DFT results

Crystal, Space group, Theory, Hyperbolic bandwidth [eV], Interband ε2 averaged over 800–2500 nm
zirconium cobalt phosphide (Zr₄CoP), "P4/mcc, no. 124", r2SCAN meta-GGA, 0.00, 48